We ran DFT (r2SCAN) on orthorhombic Zr$_{3}$Rh$_{2}$PdZn$_{2}$Al [Amm2, no. 38] and found that its ρλ product along the least favorable axis is 20.1 ×10⁻¹⁶ Ω m².